First-principles data

Within r²SCAN, Ti3Se4 (C2/m, no. 12) (remark: has imaginary modes; without LO-TO splitting) is found to have a highest phonon wavenumber at q = 0 (without LO–TO splitting) of 303 1/cm. Within r²SCAN+rVV10, LaSn2Bi2 (Cmcm, no. 63) is found to have a principal component of the electric field gradient at the lanthanum site of 3.06 ×10²¹ V/m², an electric field gradient asymmetry η at the lanthanum nucleus of 0.86, a magnitude of e²qQ/h at the La site of 15.3 MHz and a highest NQR transition frequency for La of 3.01 MHz. Within r²SCAN, DyIrGe2 (Immm, no. 71) is found to have a Fermi-level density of states g(E_F) in the presence of SOC of 0.29 per eV per atom. Within HSE, Fr3Cu2Cl6 (I4/mmm, no. 139) is found to have a theoretical bandgap energy of 0.00 eV.